First-principles data

With r2SCAN+rVV10, we obtain for Pb7Bi4Se13 (C2/m) a theoretical band gap of 0.77 eV. In experiments on it, the band gap is 0.29 eV (monoclinic).